MoWSe4 in C2/m by MACE-MPA-0+D3(BJ) (machine-learned potential) -> volume of the unit cell 494.7 Å³, number of formula units Z 4
SnSi3Ge4 in P3m1 by r2SCAN+SOC -> unit-cell volume 184.7 Å³, number of atoms in the cell 8, volume per atom 23.09 Å³
Mg6Mo2O9 in P-31m by HSE06 hybrid DFT -> volume of the unit cell 169.1 Å³, number of atoms in the cell 17
AlLiC in F-43m by DFT (PBEsol) -> unit cell volume 117.0 Å³, number of formula units Z 4
zinc-blende ZnSe in F-43m by PBEsol+D3(BJ) -> unit-cell volume 174.0 Å³, number of formula units Z 4, volume per atom 21.75 Å³
Au2S in P21/m by r2SCAN-L -> unit cell volume 133.7 Å³, number of atoms in the cell 6, volume per atom 22.28 Å³
iron(II) oxide in R-3m by DFT (PBEsol) -> unit cell volume (hexagonal axes, Z = 3) 55.42 Å³
PdNi7 in P2/m by MACE-MPA-0 (machine-learned potential) -> cell volume 92.50 Å³, number of atoms in the cell 8
iron selenide in P4/nmm by rev-vdW-DF2 (remark: doubtful) -> volume of the conventional unit cell 72.56 Å³, number of atoms in the cell 4
Ti4C3N in Pm-3m by GFN1-xTB (tight binding) -> unit cell volume (8 atoms) 77.32 Å³
Mo5Ta3 in Im-3m by r2SCAN+SOC -> conventional cell volume (16 atoms) 262.0 Å³
InAlZnS2Te2 in C2 by PET-OMat-S (machine-learned potential) -> unit cell volume 398.1 Å³, number of formula units Z 2
Hg6ZrMg in P-6m2 by PET-OMat-S (machine-learned potential) -> unit cell volume 179.2 Å³, number of formula units Z 1
zincblende cadmium sulfide in F-43m by AM05 -> volume of the unit cell (Z = 4) 202.6 Å³
MnO2 in I4/m by r2SCANh -> cell volume (24 atoms) 265.2 Å³, volume per atom 11.05 Å³
SnGe3Se2Te2 in Cm by PET-OMat-S (machine-learned potential) -> conventional cell volume (16 atoms) 438.2 Å³, volume per atom 27.39 Å³
CuB3SeS3 in C2/m by r2SCAN meta-GGA -> cell volume V (Z = 4) 479.0 Å³
La3BeScS7 in P63 by r2SCAN meta-GGA -> unit cell volume (24 atoms) 555.1 Å³
Ca3MgPt8 in R3m by r2SCAN meta-GGA -> unit cell volume (hexagonal axes) 657.4 Å³, number of atoms in the cell 36, volume per atom 18.26 Å³
Ni2LuSi2 in I4/mmm by r2SCAN meta-GGA -> cell volume 142.5 Å³, number of formula units Z 2, volume per atom 14.25 Å³
TiHfSSe3 in C2/m by r2SCAN+D3(BJ) -> unit cell volume (24 atoms) 549.1 Å³
hexagonal gallium phosphide by DFT (PBE) -> volume of the conventional unit cell (Z = 2) 83.45 Å³, volume per atom 20.86 Å³
Fe7Ir in I4/mmm by DFT (PBEsol) -> unit cell volume (Z = 2) 184.8 Å³, volume per atom 11.55 Å³
Co2Na7RbO6 in C2/m by r2SCAN+U -> unit cell volume (32 atoms) 500.2 Å³, volume per atom 15.63 Å³